DFT results

rigid-ion Morse (force field) run on Al4O12Ti3 [R-3] finished: volume of the unit cell (hexagonal axes, 57 atoms) = 531.2 Å³
SCAN run on Co2RuTa [P4/mmm] finished: unit cell volume (4 atoms) = 50.05 Å³, volume per atom = 12.51 Å³